First-principles data

Formula  Space group  Theory  Result
monoclinic Ba2SrSnSe3S  Pm, #6  HSE  volume of the unit cell 257.1 Å³; number of atoms in the cell 8
sperrylite (platinum diarsenide)  -  PET-OMat-S (machine-learned potential)  unit cell volume (Z = 4) 222.8 Å³; volume per atom 18.57 Å³
orthorhombic Ti2RuAl5 intermetallic  Cmmm, #65  GGA-PBEsol  unit cell volume (16 atoms) 238.6 Å³
hexagonal rhodium tantalum molybdenum oxide RhTaMoO7  P63mc, #186  r²SCAN+rVV10  unit cell volume (20 atoms) 269.8 Å³; volume per atom 13.49 Å³
hexagonal strontium disilicide  P6/mmm, #191  GGA-PBE  cell volume 69.60 Å³; number of formula units Z 1
rhombohedral barium palladium cadmium hydride Ba4Pd11Cd2H2  R-3m, #166  r²SCAN  volume of the unit cell (hexagonal axes) 1137 Å³; number of atoms in the cell 57
LiAuCl2  R-3m  r²SCAN  conventional cell volume (hexagonal axes, 12 atoms) 232.5 Å³
cubic HfMoCo4 intermetallic  F-43m, #216  PET-OMat-S (machine-learned potential)  unit-cell volume (24 atoms) 305.4 Å³; volume per atom 12.73 Å³
orthorhombic FeRhPtAl intermetallic  Pmmm, #47  GGA-PBEsol  cell volume (4 atoms) 54.02 Å³
tetragonal strontium orthoplumbate  I4/mmm, #139  vdW-DF-C09  conventional cell volume 230.6 Å³; number of atoms in the cell 14
CsInBr2  Amm2  r²SCAN+rVV10  volume of the conventional unit cell 285.8 Å³; number of formula units Z 2; volume per atom 35.73 Å³
orthorhombic scandium cobalt phosphide ScCoP  Pnma, #62  r²SCAN  unit cell volume 164.2 Å³; number of formula units Z 4